formula	space group	functional	volume [Å3/atom]
orthorhombic MgPd6Cu5	Immm	DFT (r2SCAN)	13.5